{"compound": "IrTi₆Zn₅", "space_group": "Cmmm, #65", "method": "DFT-r2SCAN", "Ti 3d partial density of states at the Fermi level per eV per Ti atom": 0.96, "Ir 5d partial density of states at the Fermi level per eV per Ir atom": 0.32, "Zn 3d partial density of states at the Fermi level per eV per Zn atom": 0.013}
{"compound": "PtTa₂V", "space_group": "Ama2, #40", "method": "DFT-r2SCAN", "Ta 5d partial density of states at the Fermi level per eV per Ta atom": 0.68, "V 3d partial density of states at the Fermi level per eV per V atom": 1.23, "Pt 5d partial density of states at the Fermi level per eV per Pt atom": 0.34}
{"compound": "CrRh₂Sb", "space_group": "I4/mmm, #139", "method": "DFT-r2SCAN", "Rh 4d partial density of states at the Fermi level per eV per Rh atom": 0.63, "Cr 3d partial density of states at the Fermi level per eV per Cr atom": 0.79, "Sb 5s partial density of states at the Fermi level per eV per Sb atom": 0.007, "Sb 5p partial density of states at the Fermi level per eV per Sb atom": 0.12}
{"compound": "CaIrMg", "space_group": "Pnma, #62", "method": "DFT-r2SCAN", "Ca 3d partial density of states at the Fermi level per eV per Ca atom": 0.25, "Ir 5d partial density of states at the Fermi level per eV per Ir atom": 0.46}
{"compound": "ordered CaIrIn₁.₅Ga₀.₅", "space_group": "Cm, #8", "method": "DFT-r2SCAN", "Ca 3d partial density of states at the Fermi level per eV per Ca atom": 0.30, "Ir 5d partial density of states at the Fermi level per eV per Ir atom": 0.49, "In 5s partial density of states at the Fermi level per eV per In atom": 0.061, "In 5p partial density of states at the Fermi level per eV per In atom": 0.47, "Ga 4s partial density of states at the Fermi level per eV per Ga atom": 0.055, "Ga 4p partial density of states at the Fermi level per eV per Ga atom": 0.45}
{"compound": "Fe₃Ni₁₂Si", "space_group": "P4/mmm, #123", "method": "DFT-r2SCAN", "Fe 3d partial density of states at the Fermi level per eV per Fe atom": 0.22, "Ni 3d partial density of states at the Fermi level per eV per Ni atom": 0.66, "Si 3p partial density of states at the Fermi level per eV per Si atom": 0.21}
{"compound": "Rh₂ScY", "space_group": "P4/mmm, #123", "method": "DFT-r2SCAN", "Y 4d partial density of states at the Fermi level per eV per Y atom": 0.27, "Sc 3d partial density of states at the Fermi level per eV per Sc atom": 0.21, "Rh 4d partial density of states at the Fermi level per eV per Rh atom": 0.30}
{"compound": "Ba₂Pd₃PtSb₄", "space_group": "P-4m2, #115", "method": "DFT-r2SCAN", "Ba 5d partial density of states at the Fermi level per eV per Ba atom": 0.48, "Pd 4d partial density of states at the Fermi level per eV per Pd atom": 0.31, "Pt 5d partial density of states at the Fermi level per eV per Pt atom": 0.49, "Sb 5s partial density of states at the Fermi level per eV per Sb atom": 0.050, "Sb 5p partial density of states at the Fermi level per eV per Sb atom": 0.55}
{"compound": "WCrSi4", "space_group": "P4/mmm", "method": "DFT-r2SCAN", "W 5d partial density of states at the Fermi level per eV per W atom": 0.11, "Cr 3d partial density of states at the Fermi level per eV per Cr atom": 0.13, "Si 3p partial density of states at the Fermi level per eV per Si atom": 0.029}
{"compound": "In₅Mn₂Ti₄", "space_group": "P2/m, #10", "method": "DFT-r2SCAN", "Ti 3d partial density of states at the Fermi level per eV per Ti atom": 0.85, "Mn 3d partial density of states at the Fermi level per eV per Mn atom": 0.51, "In 5s partial density of states at the Fermi level per eV per In atom": 0.031, "In 5p partial density of states at the Fermi level per eV per In atom": 0.18}
{"compound": "GeMgRhRu", "space_group": "F-43m, #216", "method": "DFT-r2SCAN", "Ru 4d partial density of states at the Fermi level per eV per Ru atom": 0.54, "Rh 4d partial density of states at the Fermi level per eV per Rh atom": 0.23, "Ge 4s partial density of states at the Fermi level per eV per Ge atom": 0.025, "Ge 4p partial density of states at the Fermi level per eV per Ge atom": 0.15}
{"compound": "CuSiY", "space_group": "P6₃/mmc, #194", "method": "DFT-r2SCAN", "Y 4d partial density of states at the Fermi level per eV per Y atom": 0.81, "Cu 3d partial density of states at the Fermi level per eV per Cu atom": 0.069, "Si 3p partial density of states at the Fermi level per eV per Si atom": 0.16}
{"compound": "Sc11Cu4In9", "space_group": "Cmmm", "method": "DFT-r2SCAN", "Sc 3d partial density of states at the Fermi level per eV per Sc atom": 0.84, "Cu 3d partial density of states at the Fermi level per eV per Cu atom": 0.097, "In 5s partial density of states at the Fermi level per eV per In atom": 0.026, "In 5p partial density of states at the Fermi level per eV per In atom": 0.23}
{"compound": "SnYbZn", "space_group": "P6₃mc, #186", "method": "DFT-r2SCAN", "Yb 5d partial density of states at the Fermi level per eV per Yb atom": 0.22, "Yb 4f partial density of states at the Fermi level per eV per Yb atom": 0.49, "Zn 3d partial density of states at the Fermi level per eV per Zn atom": 0.005, "Sn 5s partial density of states at the Fermi level per eV per Sn atom": 0.005, "Sn 5p partial density of states at the Fermi level per eV per Sn atom": 0.11}
{"compound": "GaMgZn₂", "space_group": "P4/mmm, #123", "method": "DFT-r2SCAN", "Zn 3d partial density of states at the Fermi level per eV per Zn atom": 0.009, "Ga 4s partial density of states at the Fermi level per eV per Ga atom": 0.066, "Ga 4p partial density of states at the Fermi level per eV per Ga atom": 0.46}
{"compound": "Ir₂Y₂Zn₃", "space_group": "C2/m, #12", "method": "DFT-r2SCAN", "Y 4d partial density of states at the Fermi level per eV per Y atom": 0.62, "Ir 5d partial density of states at the Fermi level per eV per Ir atom": 0.37, "Zn 3d partial density of states at the Fermi level per eV per Zn atom": 0.012}
{"compound": "Ca3AuZn3", "space_group": "C2/m", "method": "DFT-r2SCAN", "Ca 3d partial density of states at the Fermi level per eV per Ca atom": 0.67, "Au 5d partial density of states at the Fermi level per eV per Au atom": 0.049, "Zn 3d partial density of states at the Fermi level per eV per Zn atom": 0.006}
{"compound": "BiGe₂La₆Te₃", "space_group": "C2/m, #12", "method": "r2SCAN+rVV10", "La 5d partial density of states at the Fermi level per eV per La atom": 0.36, "La 4f partial density of states at the Fermi level per eV per La atom": 0.042, "Ge 4s partial density of states at the Fermi level per eV per Ge atom": 0.001, "Ge 4p partial density of states at the Fermi level per eV per Ge atom": 0.081, "Bi 6s partial density of states at the Fermi level per eV per Bi atom": 0.001, "Bi 6p partial density of states at the Fermi level per eV per Bi atom": 0.065}
{"compound": "Mg3NbCo8", "space_group": "P3m1", "method": "DFT-r2SCAN", "Nb 4d partial density of states at the Fermi level per eV per Nb atom": 1.08, "Co 3d partial density of states at the Fermi level per eV per Co atom": 0.98}
{"compound": "B₂Mn₂Ti", "space_group": "I4/mmm, #139", "method": "DFT-r2SCAN", "Ti 3d partial density of states at the Fermi level per eV per Ti atom": 0.79, "Mn 3d partial density of states at the Fermi level per eV per Mn atom": 0.96, "B 2p partial density of states at the Fermi level per eV per B atom": 0.099}
{"compound": "AlMn₆Si", "space_group": "P4/mmm, #123", "method": "DFT-r2SCAN", "Mn 3d partial density of states at the Fermi level per eV per Mn atom": 0.46, "Al 3p partial density of states at the Fermi level per eV per Al atom": 0.22, "Si 3p partial density of states at the Fermi level per eV per Si atom": 0.16}
{"compound": "PaCo6Si4", "space_group": "P-6m2", "method": "DFT-r2SCAN", "Pa 6d partial density of states at the Fermi level per eV per Pa atom": 0.27, "Pa 5f partial density of states at the Fermi level per eV per Pa atom": 0.41, "Co 3d partial density of states at the Fermi level per eV per Co atom": 0.51, "Si 3p partial density of states at the Fermi level per eV per Si atom": 0.16}
{"compound": "Ga₄TbTi₂", "space_group": "I4/mmm, #139", "method": "DFT-r2SCAN", "Tb 5d partial density of states at the Fermi level per eV per Tb atom": 0.45, "Ti 3d partial density of states at the Fermi level per eV per Ti atom": 1.06, "Ga 4s partial density of states at the Fermi level per eV per Ga atom": 0.019, "Ga 4p partial density of states at the Fermi level per eV per Ga atom": 0.20}
{"compound": "GaIrZr₄", "space_group": "I422, #97", "method": "DFT-r2SCAN", "Zr 4d partial density of states at the Fermi level per eV per Zr atom": 0.82, "Ir 5d partial density of states at the Fermi level per eV per Ir atom": 0.36, "Ga 4s partial density of states at the Fermi level per eV per Ga atom": 0.044, "Ga 4p partial density of states at the Fermi level per eV per Ga atom": 0.16}
{"compound": "Pd₂SnY", "space_group": "Fm-3m, #225", "method": "DFT-r2SCAN", "Y 4d partial density of states at the Fermi level per eV per Y atom": 0.53, "Pd 4d partial density of states at the Fermi level per eV per Pd atom": 0.28, "Sn 5s partial density of states at the Fermi level per eV per Sn atom": 0.033, "Sn 5p partial density of states at the Fermi level per eV per Sn atom": 0.56}
{"compound": "Mg₃Pd", "space_group": "Pnma, #62", "method": "DFT-r2SCAN", "Pd 4d partial density of states at the Fermi level per eV per Pd atom": 0.094}
{"compound": "Al₂NiPtTi₂", "space_group": "P-6m2, #187", "method": "DFT-r2SCAN", "Ti 3d partial density of states at the Fermi level per eV per Ti atom": 0.86, "Ni 3d partial density of states at the Fermi level per eV per Ni atom": 0.41, "Pt 5d partial density of states at the Fermi level per eV per Pt atom": 0.21, "Al 3p partial density of states at the Fermi level per eV per Al atom": 0.27}
{"compound": "Ga₂Sr₂Zn₃", "space_group": "C2/m, #12", "method": "DFT-r2SCAN", "Sr 4d partial density of states at the Fermi level per eV per Sr atom": 0.80, "Zn 3d partial density of states at the Fermi level per eV per Zn atom": 0.010, "Ga 4s partial density of states at the Fermi level per eV per Ga atom": 0.037, "Ga 4p partial density of states at the Fermi level per eV per Ga atom": 0.65}
{"compound": "Ge₆Mn₄Sc", "space_group": "I-42m, #121", "method": "DFT-r2SCAN", "Sc 3d partial density of states at the Fermi level per eV per Sc atom": 0.23, "Mn 3d partial density of states at the Fermi level per eV per Mn atom": 0.47, "Ge 4s partial density of states at the Fermi level per eV per Ge atom": 0.013, "Ge 4p partial density of states at the Fermi level per eV per Ge atom": 0.12}
{"compound": "SrPt3P", "space_group": "P4mm", "method": "DFT-r2SCAN", "Sr 4d partial density of states at the Fermi level per eV per Sr atom": 0.31, "Pt 5d partial density of states at the Fermi level per eV per Pt atom": 0.53, "P 3p partial density of states at the Fermi level per eV per P atom": 0.56}
{"compound": "Cu₃Pt₄Zn", "space_group": "I4/mmm, #139", "method": "DFT-r2SCAN", "Pt 5d partial density of states at the Fermi level per eV per Pt atom": 0.40, "Cu 3d partial density of states at the Fermi level per eV per Cu atom": 0.21, "Zn 3d partial density of states at the Fermi level per eV per Zn atom": 0.008}
{"compound": "Ni₂PtSb", "space_group": "P4/mmm, #123", "method": "DFT-r2SCAN", "Ni 3d partial density of states at the Fermi level per eV per Ni atom": 0.56, "Pt 5d partial density of states at the Fermi level per eV per Pt atom": 0.32, "Sb 5s partial density of states at the Fermi level per eV per Sb atom": 0.044, "Sb 5p partial density of states at the Fermi level per eV per Sb atom": 0.34}